{"compound": "YCuSe2", "space_group": "P3m1", "method": "r²SCAN", "volume of the unit cell (4 atoms) [Å³]": 92.32}
{"compound": "BeRbK₃P₂", "space_group": "R3m", "method": "GGA-PBEsol", "conventional cell volume (hexagonal axes) [Å³]": 675.7, "number of atoms in the cell": 21, "volume per atom [Å³]": 32.18}
{"compound": "SnGeSi₃", "space_group": "R3m", "method": "PET-OMat-S (machine-learned potential)", "volume of the unit cell (hexagonal axes) [Å³]": 717.1, "number of atoms in the cell": 30, "volume per atom [Å³]": 23.90}
{"compound": "Ag2Pd3Sn2", "space_group": "R3m", "method": "PET-OMAD-S (machine-learned potential)", "conventional cell volume (hexagonal axes) [Å³]": 375.4, "number of atoms in the cell": 21}
{"compound": "SnGeSi8C2", "space_group": "Cm", "method": "PET-OMAD-S (machine-learned potential)", "volume of the conventional unit cell [Å³]": 422.5, "number of formula units Z": 2, "volume per atom [Å³]": 17.61}
{"compound": "Cu₃PTe₄", "space_group": "P4̄3m", "method": "SG4", "volume of the unit cell (Z = 1) [Å³]": 199.6, "volume per atom [Å³]": 24.95}
{"compound": "InAlCu₂Se₄", "space_group": "I4̄", "method": "DFT-LDA", "conventional cell volume [Å³]": 355.3, "number of formula units Z": 2}
{"compound": "BiTi₂", "space_group": "I4/mmm", "method": "r²SCAN", "unit cell volume (Z = 4) [Å³]": 245.4}
{"compound": "In₄P₃Sb", "space_group": "Amm2", "method": "PET-MAD-S 1.6 (machine-learned potential)", "volume of the unit cell (16 atoms) [Å³]": 445.8}
{"compound": "BaSrO2", "space_group": "P4/mmm", "method": "rigid-ion Morse (force field)", "unit-cell volume (4 atoms) [Å³]": 76.11, "volume per atom [Å³]": 19.03}
{"compound": "K3PaU2O9", "space_group": "P-3m1", "method": "r²SCAN", "cell volume (Z = 1) [Å³]": 242.1, "volume per atom [Å³]": 16.14}
{"compound": "KAlBr4", "space_group": "P212121", "method": "r²SCAN", "unit cell volume (24 atoms) [Å³]": 876.7}